crystal	space group	system	functional	transition level (-1/+1) above Ev [eV]	transition level (-1/+1) below Ec [eV]	transition level (-3/-1) above Ev [eV]	transition level (-3/-1) below Ec [eV]
ScAsS3	No. 62	As monovacancy	r2SCAN+rVV10 with HSE06 band edges	0.88	0.71	1.32	0.27